First-principles data

ScAlGe (Cmcm) / r2SCAN meta-GGA / plasma energy: 4.1 eV / root mean square Fermi speed: 0.59 ×10⁶ m/s / coupling weighted logarithmic mean phonon energy: 21 meV / coupling weighted root mean square phonon energy: 24 meV / lambda times mean square phonon energy: 190 meV² / phonon energy below which half of lambda lies: 23 meV
Pd3Au7 (C2/m) / AM05 (remark: doubtful: it includes the strain energy of another functional's geometry) / formation energy: -0.08 eV per atom